First-principles data

crystal & method & shortest distance across [Å] & interface dipole [eV] \\
\hline
Pm-3m YPt3(100) on P-43m Cu3TaTe4(100) & r2SCAN+rVV10 & 2.63 & 0.983 \\
PtCoO2 (0001)/NaAlF4 (010) junction & r2SCAN+rVV10 & 2.38 & 2.43 \\
NbAs (101)/Li3Sb (110) junction, lattice match 3 & r2SCAN+rVV10 & 2.44 & 0.710 \\
Pt2B (10-10)/ZnGa2O4 (111) junction & r2SCAN+rVV10 & 1.34 & 2.41 \\